First-principles data

At the r²SCAN level, Cu₂LaAs₂ in P4/nmm, No. 129 shows an interband contribution to ε2 at 3 eV of 15 and an interband contribution to ε2 at 5 eV of 7.5.
At the r²SCAN level, Nb₂MgO₄ in Pbcm, No. 57 shows a ⟨V_Bader⟩(Mg) of 5.2 Å³, a ⟨V_Bader⟩(Nb) of 11.1 Å³ and a ⟨V_Bader⟩(O) of 13.0 Å³.
At the r²SCAN level, Sr4Rh2HfO9 in P321 shows an average QTAIM charge of Sr of 1.62 e, an average QTAIM charge of Rh of 1.21 e, an average QTAIM charge of Hf of 2.52 e and an average QTAIM charge of O of -1.27 e.
According to r²SCAN, MnCrYSi₂ in I4̄m2, No. 119 has a (ρλ)_max (worst transport axis) of 34.2 ×10⁻¹⁶ Ω m² and a transport spin polarisation of 30 %.